Crystal; Symmetry; Functional; Remark; Result
HfSnSe4; Cm, #8; PBEsol; -; "volume of the conventional unit cell (Z = 4) 696.0 Å³; volume per atom 29.00 Å³"
CuSiO3; R32, #155; PBEsol; -; "volume of the conventional unit cell (hexagonal axes) 262.5 Å³; number of formula units Z 6"
Cd3HgTl4Cl4; I-42m, #121; HSE12; -; "volume of the conventional unit cell 751.0 Å³; number of formula units Z 2"
Mg2Cd4S3Se3; P3m1; PET-MAD-S 1.6 (machine-learned potential); -; volume of the conventional unit cell (Z = 1) 313.8 Å³
AgTe2; Pa-3, #205; r²SCAN+rVV10; -; "volume of the conventional unit cell (12 atoms) 337.1 Å³; volume per atom 28.09 Å³"
CrN; P63/mmc, #194; MACE-MPA-0 (machine-learned potential); -; "volume of the conventional unit cell 32.85 Å³; number of atoms in the cell 4; volume per atom 8.213 Å³"
Y3Rh2ZnAu2; Ama2; r2SCAN; -; "volume of the conventional unit cell 658.5 Å³; number of formula units Z 4"
Ta2WAl9; Fmmm, #69; r²SCAN-L; -; "volume of the conventional unit cell 734.3 Å³; number of atoms in the cell 48"
K2SiBr6; I4/m; LDA; -; "volume of the conventional unit cell (18 atoms) 485.8 Å³; volume per atom 26.99 Å³"
IBr; Cmcm; rev-vdW-DF2; -; "volume of the conventional unit cell 291.5 Å³; number of formula units Z 4; volume per atom 36.44 Å³"
TaCl4; C2/m, #12; MACE-MPA-0 (a learned potential that was trained on PBE), at its own relaxed structure and not DFT's; in space group Immm; "volume of the conventional unit cell (Z = 4) 589.6 Å³; volume per atom 29.48 Å³"
Ti2Zr2O; P4/mmm, #123; PBEsol; -; volume of the conventional unit cell (Z = 1) 80.75 Å³
low cristobalite (SiO2); -; LDA; -; "volume of the conventional unit cell 165.0 Å³; number of atoms in the cell 12; volume per atom 13.75 Å³"
Mg4CdAl3Cr4S16; P2/m; HSE06; -; volume of the conventional unit cell (Z = 1) 537.6 Å³
TaMo2W3Al2; C2; PBEsol; -; "volume of the conventional unit cell 246.4 Å³; number of atoms in the cell 16"
CaTiO2Se; Amm2, #38; PBE; -; volume of the conventional unit cell (Z = 2) 166.4 Å³
CsNaSn2Sb2; P-3m1; SevenNet-l3i5 (machine-learned potential); -; "volume of the conventional unit cell 224.4 Å³; number of formula units Z 1; volume per atom 37.41 Å³"
CaPtGe; P213, #198; PET-OMat-S (machine-learned potential); -; "volume of the conventional unit cell 277.3 Å³; number of atoms in the cell 12"
Y6CoS5; C2/m, #12; r2SCAN; -; volume of the conventional unit cell (Z = 2) 521.0 Å³
CsPbInBr4Cl2; C2, #5; SevenNet-l3i5 (machine-learned potential); -; volume of the conventional unit cell (Z = 2) 765.4 Å³
Fe8Co6MnNi; Fmmm, #69; r2SCAN; -; volume of the conventional unit cell (64 atoms) 737.1 Å³
Zr2TiV3O2; Imm2, #44; PET-OMat-S (machine-learned potential); -; "volume of the conventional unit cell 239.1 Å³; number of atoms in the cell 16"
KInSb; P-3m1, #164; r²SCAN+rVV10; -; "volume of the conventional unit cell 216.1 Å³; number of atoms in the cell 6; volume per atom 36.02 Å³"
Cs2NaWF6; Fm-3m, #225; r2SCAN; -; volume of the conventional unit cell (Z = 4) 685.0 Å³